Computed values

| Crystal | Symmetry | System | Functional | Result |
|---|---|---|---|---|
| Ruddlesden–Popper Ba$_{3}$Zr$_{2}$O$_{7}$ | - | - | DFT-HSE06 | calculated band gap E$_{g}$ 4.70 eV |
| Au$_{2}$SiSe$_{3}$ | Cc, no. 9 | - | DFT-r2SCAN | modulus of rigidity (Hill average) 14.35 GPa; VRH Young's modulus 34.35 GPa; ν$_{H}$ 0.197; isotropic aggregate V$_{P}$ 2.284 km/s; transverse elastic wave velocity in the polycrystal 1.403 km/s |
| Ca2Sc2Sn2O | I4/mmm | - | DFT-r2SCAN | C11 129 GPa; C12 52.6 GPa; C13 31.2 GPa; C33 102 GPa; C44 34.8 GPa; C66 74.4 GPa |
| Y$_{4}$CTe$_{2}$S | P2/m, no. 10 | - | DFT-r2SCAN | ε″ (interband, 3 eV) 6.5; ε″ (interband, 5 eV) 9.0 |
| LiIn2BiI6 | R3 | - | DFT-r2SCAN | lowest Γ-point phonon frequency excluding acoustic modes (imaginary reported as negative) 17.95 1/cm |
| YNiCu | Pmma, no. 51 | biaxial ε$_{∥}$ = +1%, (100) plane | SCAN+rVV10 | N(E) within ~0.2 eV of E$_{F}$ 0.614 states/eV per atom |
| Cd2Zn2SeTe3 | Pmm2 | - | DFT-r2SCAN | ρ 5.623 g/cm³; mean nearest-neighbor separation 2.620 angstrom; a-axis lattice constant 4.402 angstrom; lattice parameter b 8.759 angstrom; lattice constant c 6.260 angstrom; average distance from the Zn site to its 4 nearest neighbors 2.623 angstrom |
| TiNiP | Pnma, no. 62 | (110) facet, NSP calculation | DFT-r2SCAN | γ$_{surf}$ 1.99 J/m2 |
| olivine Mg$_{2}$GeO$_{4}$ | - | p-type conduction | HSE06 + SOC | thermopower at 900 K for a doping level of 1e+18 cm⁻³ 808 μV K⁻¹; thermopower at 900 K for a doping level of 1e+19 cm⁻³ 610 μV K⁻¹; thermopower at 900 K for a doping level of 1e+20 cm⁻³ 412 μV K⁻¹; thermopower at 900 K for a doping level of 1e+21 cm⁻³ 217 μV K⁻¹ |
| P6422 TaSi2(10-10) on Fd-3m TiW(100) [bcc (100)] | - | - | r2SCAN+rVV10 | work per unit area to separate the interface into two free surfaces 4.73 J/m2; shortest interatomic distance across the interface 2.40 angstrom; ΔΦ (TaSi$_{2}$ relative to TiW) 0.77 eV |
| Zr$_{4}$Co$_{7}$Ge$_{6}$ | Im$\bar{3}$m, no. 229 | neutral germanium antisite on the cobalt site (6-fold site), calculated in a cell of 34 atoms | DFT-r2SCAN | avg. 1NN radial relaxation around the defect (+ outward, − inward) 0.107 angstrom; maximum displacement of a host atom from its unrelaxed position 0.107 angstrom |
| Y$_{10}$Ga$_{3}$Bi$_{3}$ | P$\bar{6}$2m, no. 189 | - | DFT-r2SCAN | E$_{form}$ -0.75 eV atom⁻¹ |